| crystal | symmetry | method | result | measured |
|---|---|---|---|---|
| Mg3InTe4 | #121 | r²SCAN+rVV10 | energy above hull 115 meV/atom; cohesive energy 3.03 eV/atom; states at Fermi level 0.43 per eV per atom; unenhanced Sommerfeld coefficient 8.08 mJ/(mol K²); density 4.12 g/cm³; formation energy with spin-orbit coupling -0.758 eV/atom | - |
| FeRu3 | #25 | r²SCAN | energy above hull 78 meV/atom; cohesive energy 5.81 eV/atom; states at Fermi level 0.77 per eV per atom; unenhanced Sommerfeld coefficient 7.28 mJ/(mol K²); density 11.35 g/cm³ | - |
| Sc6MgRu5 | #71 | r²SCAN | energy above hull 11 meV/atom; cohesive energy 5.30 eV/atom; states at Fermi level 0.57 per eV per atom; unenhanced Sommerfeld coefficient 16.0 mJ/(mol K²); density 6.49 g/cm³ | - |
| NiCr3S6 | #148 | r²SCAN | energy above hull 50 meV/atom; cohesive energy 4.14 eV/atom; states at Fermi level 0.43 per eV per atom; unenhanced Sommerfeld coefficient 10.2 mJ/(mol K²); density 4.01 g/cm³ | - |
| Ag6IrBr12 | #148 | r²SCAN+rVV10 | energy above hull 23 meV/atom; cohesive energy 2.69 eV/atom; states at Fermi level 0.46 per eV per atom; unenhanced Sommerfeld coefficient 20.7 mJ/(mol K²); density 5.98 g/cm³; formation energy with spin-orbit coupling -0.351 eV/atom | - |
| B2 PdAl | #221 | r²SCAN | energy above hull 35 meV/atom; cohesive energy 4.74 eV/atom; states at Fermi level 0.30 per eV per atom; unenhanced Sommerfeld coefficient 1.40 mJ/(mol K²); density 7.80 g/cm³ | density 7.812 g/cm³ (cubic, phase stable above 1128 K, X-ray) |
| Y2NiIr4Si3 | #115 | r²SCAN | energy above hull 32 meV/atom; cohesive energy 6.55 eV/atom; states at Fermi level 0.47 per eV per atom; unenhanced Sommerfeld coefficient 11.2 mJ/(mol K²); density 11.01 g/cm³; formation energy with spin-orbit coupling -0.999 eV/atom | - |
| Ba2Pt7In12 | #174 | r²SCAN | energy above hull 25 meV/atom; cohesive energy 4.13 eV/atom; states at Fermi level 0.35 per eV per atom; unenhanced Sommerfeld coefficient 17.2 mJ/(mol K²); density 10.76 g/cm³; formation energy with spin-orbit coupling -0.650 eV/atom | - |
| La2TiPd3Ge4 | #115 | r²SCAN | energy above hull 35 meV/atom; cohesive energy 4.90 eV/atom; states at Fermi level 0.47 per eV per atom; unenhanced Sommerfeld coefficient 11.1 mJ/(mol K²); density 7.85 g/cm³ | - |
| TaNbIrPt | #47 | r²SCAN | energy above hull 4 meV/atom; cohesive energy 7.47 eV/atom; states at Fermi level 0.64 per eV per atom; unenhanced Sommerfeld coefficient 6.00 mJ/(mol K²); density 17.21 g/cm³; formation energy with spin-orbit coupling -0.676 eV/atom | - |
| Sr6PtCu | #163 | r²SCAN | energy above hull 40 meV/atom; cohesive energy 2.82 eV/atom; states at Fermi level 0.56 per eV per atom; unenhanced Sommerfeld coefficient 10.56 mJ/(mol K²); density 3.73 g/cm³; formation energy with spin-orbit coupling -0.262 eV/atom | - |
| La7Ir5 | C2/m | r²SCAN | energy above hull 9 meV/atom; cohesive energy 6.01 eV/atom; states at Fermi level 0.60 per eV per atom; unenhanced Sommerfeld coefficient 16.9 mJ/(mol K²); density 9.57 g/cm³; formation energy with spin-orbit coupling -0.701 eV/atom | - |